DFT results

At the r2SCAN level, Cu₂CdGeSe₃S [Cm, #8] shows a Frohlich mass (hole) of 0.67 m_e and a Frohlich mass (electron) of 0.064 m_e.